Task: estimate the r2SCAN+rVV10 result for the cesium erbium bromide Cs$_3$Er$_2$Br$_9$ in R$\bar{3}$c, No. 167.
Answer: rms displacement at 298 K (Cs, c) 0.188 Å, rms displacement at 298 K (Cs, perpendicular to c) 0.178 Å, rms displacement at 298 K (Er, c) 0.142 Å, rms displacement at 298 K (Er, perpendicular to c) 0.129 Å, rms displacement at 298 K (Br, c) 0.173 Å and rms displacement at 298 K (Br, perpendicular to c) 0.165 Å

Task: estimate the r2SCAN meta-GGA result for the yttrium platinum aluminum germanide Y$_3$PtAl$_3$Ge$_2$ in P$\bar{6}$2m, No. 189.
Answer: volume 19.8 Å³/atom

Q: What does r2SCAN meta-GGA give for the Mg-Au-Ga compound Mg$_5$Au$_2$Ga in Pbam, No. 55?
A: The electrons per atom (filled shells, Au 5d) is 9.8, the band centre from the Fermi level (filled shells, Au 5d) is -5.09 eV, the electrons per atom (filled shells, Ga 4s) is 1.7, the band centre from the Fermi level (filled shells, Ga 4s) is -6.41 eV, the electrons per atom (filled shells, Ga 4p) is 3.7 and the band centre from the Fermi level (filled shells, Ga 4p) is -2.63 eV.

Task: estimate the PBEsol+DMFT result for the Y-Ni-Al compound YNiAl$_5$ in P4/mmm, No. 123.
Answer: largest lasting moment of a d shell in the paramagnet 0.037 μB, largest instantaneous moment of a d shell 0.962 μB and mass enhancement of the quasiparticles 1.029

Task: estimate the HSE06 with spin–orbit coupling result for electron carriers in strontium bismuth oxide Sr$_2$Bi$_2$O$_5$ in Pnma, No. 62.
Answer: Seebeck coefficient at 300 K (doping 1e+18 per cm³) -586 μV/K, Seebeck coefficient at 300 K (doping 1e+19 per cm³) -390 μV/K, Seebeck coefficient at 300 K (doping 1e+20 per cm³) -204 μV/K and Seebeck coefficient at 300 K (doping 1e+21 per cm³) -54 μV/K

Task: estimate the r2SCAN meta-GGA result for the yttrium vanadium germanide YV$_6$Ge$_6$ in P6/mmm, No. 191.
Answer: plasma energy (a) 2.8 eV and plasma energy (c) 1.4 eV

Task: estimate the r2SCAN meta-GGA result for the Y-Co-Zn compound YCo$_4$Zn$_8$ in I4/mmm, No. 139.
Answer: volume 14.0 Å³/atom

Task: estimate the r2SCAN meta-GGA result for the cerium platinum germanide CePtGe in Pmmn, No. 59.
Answer: net magnetic moment 0.15 μB/atom

Q: What does HSE06 with spin–orbit coupling give for hole transport in silver gold sulfide AgAuS in P2$_1$/m, No. 11?
A: The Seebeck coefficient at 600 K (doping 1e+18 per cm³) is 546 μV/K, the Seebeck coefficient at 600 K (doping 1e+19 per cm³) is 350 μV/K, the Seebeck coefficient at 600 K (doping 1e+20 per cm³) is 170 μV/K and the Seebeck coefficient at 600 K (doping 1e+21 per cm³) is 59 μV/K.

Task: estimate the r2SCAN meta-GGA result for the Nd-Zr-Ta compound NdZr$_3$Ta$_2$ in P2$_1$/c, No. 14.
Answer: density 9.22 g/cm³, energy above competing phases 74 meV/atom and states at Fermi level 1.37 per eV per atom

Q: What does r2SCAN meta-GGA give for the Zr-Ru-Rh compound Zr$_2$RuRh in P4/mmm, No. 123?
A: The absorption of a small sphere in water (400 to 700 nm) is 13 μm²/μm³ and the absorption of a small sphere in water (700 to 1350 nm) is 6.7 μm²/μm³.

Q: What does r2SCAN meta-GGA give for the (001) NP-LaPdSn surface (top layer PdSn, then La)?
A: The tensile surface stress averaged over directions is 1.0 N/m.

Q: What does r2SCAN meta-GGA give for Na2Ta2SeS3 in P3m1?
A: The static dielectric constant is 11.9.

Q: What does r2SCAN+rVV10 give for P2 Se1 in P2$_1$/m, No. 11 (at 600 K)?
A: The lattice thermal conductivity is 4.3 W/(m K), the isotopically pure lattice thermal conductivity is 4.4 W/(m K), the lattice thermal conductivity in 100 nm grains is 3.3 W/(m K), the lattice thermal diffusivity is 2.3 mm²/s, the isochoric heat capacity is 1.88 MJ/(m³ K) and the heat capacity weighted anharmonic linewidth percent of frequency is 2.0.

Task: estimate the r2SCAN+rVV10 result for YInTe3 in Ama2.
Answer: gap slope with pressure -87.1 meV/GPa, calculated gap slope with log volume 1.30 eV and hydrostatic bulk modulus 14.9 GPa

Task: estimate the r2SCAN+rVV10 result for the aluminum bismuth arsenide Al$_2$BiAs in P$\bar{4}$m2, No. 115.
Answer: lattice thermal conductivity in its best direction at 300 K by the Boltzmann equation in r2SCAN 29.90 W/(m K)